DFT results

r2SCAN with hybrid band edges predicts that the 4H-SiC–amorphous LuScO3 interface (remark: a learned potential made the glass) has a valence band offset (VBO, barrier for holes) of 2.182 eV.
r2SCAN with HSE06 band edges predicts that the O vacancy (V_O) in ordered Mg0.125Zn0.875O in P3m1 (Wyckoff site 1b, x = 1/3, y = 2/3, z = 0.88) (remark: further charges may be stable) has a charge-state transition level (2+/0) referenced to the VBM of 1.61 eV and a charge-state transition level (2+/0) under the CBM of 1.21 eV.
DFT-r2SCAN predicts that CuZn2AlSe4 in I-42m has a largest squared electromechanical coupling factor for thickness-shear vibration of 0.1 %, a maximum effective transverse piezoelectric coefficient e31,f of 0.05 C m⁻² and an energy-harvesting figure of merit FOM_max of 0 GPa.
DFT-r2SCAN predicts that LiBaB3S6 in Cc has a single-axis rms displacement u_rms (Li, 0 K) of 0.100 angstrom, a single-axis rms displacement u_rms (Ba, 0 K) of 0.045 angstrom, a single-axis rms displacement u_rms (B, 0 K) of 0.065 angstrom and a single-axis rms displacement u_rms (S, 0 K) of 0.063 angstrom.
HSE06 with spin–orbit coupling predicts that GaAs/Al0.375Ga0.625As0.625P0.375 grown on GaAs(110) has a band offset CBM(Al0.375Ga0.625As0.625P0.375) − CBM(GaAs) of 0.314 eV, a band offset VBM(GaAs) − VBM(Al0.375Ga0.625As0.625P0.375) of 0.343 eV, a calculated band gap of GaAs of 1.304 eV and a calculated band gap of Al0.375Ga0.625As0.625P0.375 of 1.962 eV.
r2SCAN+DMFT at 600 K with a fixed double counting gives FeNiB in P4/nbm (double counting: fixed, bands: r2scan, kelvin: 600) a proportion of states on the magnetic ions at the poorer edge of the DMFT band gap, defined as 0 if the gap is absent or set by a broad band of 0.00 %.
DFT-PBEsol predicts that CrFe2Ni9 in P4/mmm has an enthalpy of formation of 0.0 eV per atom.
DFT-r2SCAN predicts that Zr6SnBi in Amm2 has an average Bader volume of Zr of 19.9 Å3, an average Bader volume of Sn of 30.5 Å3 and an average Bader volume of Bi of 31.4 Å3.
r2SCAN+U predicts that Ca2TaVO6 in P2_1/c has an average volume per atom of 12 Å3/atom.
dielectric-dependent PBE0 gives amorphous Si0.9B0.1O1.95 on SiGe (remark: a learned potential made the glass; this method failed its lab check) a calculated band gap of the dielectric of 10.020 eV.
DFT-r2SCAN predicts that Ta2PdAl3 in P6_3/mmc has an average volume per atom of 15 Å3/atom.
r2SCAN+rVV10 predicts that K3La3CeS8 in R-3m has a splitting of the top two valence bands of 0.00 eV.